Computed values

We ran MACE-MPA-0+D3(BJ) (machine-learned potential) on NaLi$_2$Rh$_3$Se$_6$ [No. 148] and found that its bulk modulus is 57 GPa.